Computed values

Task: estimate the r²SCAN result for Rb2ZnNiCl6 (space group P-3m1) (remark: another spin order may be lower).
Answer: net magnetic moment 2.0 μB per formula unit

Task: estimate the HSE result for Fe3S4 (space group C2/m).
Answer: total magnetic moment 4.48 μB/formula unit

Q: What does revPBE give for LiFeF3 (space group P213) (remark: another spin order may be lower)?
A: The magnetic moment per formula unit is 4.0 μB.

Task: estimate the r²SCAN result for GdPtSi (space group P-6m2).
Answer: net moment per formula unit 7.33 μB

Task: estimate the r²SCAN result for Be2PN3 (space group Cmc21).
Answer: net moment per formula unit 0.00 μB

Q: What does r²SCAN give for Li5Co2Fe5O12 (space group C2) (remark: another spin order may be lower)?
A: The total magnetic moment per formula unit is 31.01 μB.

Task: estimate the r²SCAN result for TaCrNi6 (space group Pmm2).
Answer: net moment 0.00 μB/formula unit

Task: estimate the r2SCAN+rVV10 result for Hg3Zn7Cl20 (space group C2).
Answer: net moment 0.00 μB/formula unit

Q: What does r²SCAN give for KInSiTe4 (space group I-4)?
A: The total spin moment per formula unit is 0.00 μB.

Task: estimate the r²SCAN result for GdTiSi (space group P4/nmm).
Answer: magnetic moment 8.8 μB per formula unit

Q: What does r²SCAN give for Rb2FeAs2O7 (space group Cc)?
A: The total magnetic moment is 0.00 μB/formula unit.

Q: What does r²SCAN give for SnAs2Te4 (space group R-3m)?
A: The magnetic moment is 0.00 μB/formula unit.